Compound; Space group; Method; Result
sodium calcium phosphide NaCaP; F4̄3m, #216; LDA; calculated bandgap energy 1.82 eV
barium technetium oxide BaTcO₃; Pm3̄m, #221; HSE06; volume per atom 13.0 A^3/atom
Ba2CaRuSb3; P3m1; r2SCAN; "maximum local moment m_max 0.26 μB; magnetization 0.00 T; unsigned degree of spin polarisation at EF 2 %; energy gain of the FM state over the most stable alternative spin configuration 18 meV per magnetic atom"
C₁₄H₁₀N₆O₄Zn; Cc, #9; r2SCAN+rVV10; electron effective mass 13.00 m₀